Task: estimate the LDA result for orthorhombic Ga6NPSb4 in Pmm2.
Answer: unit cell volume (12 atoms) 278.5 Å³

Q: What does r2SCAN give for orthorhombic Sn3PbTe4 in Cmmm?
A: The unit cell volume is 528.5 Å³, the number of atoms in the cell is 16 and the volume per atom is 33.03 Å³.